Y$_4$AsBiSb$_2$ [No. 65], ε$_{biax}$ = -3.6% in the (001) plane
functional: OFR2
computed band gap: 0.0 eV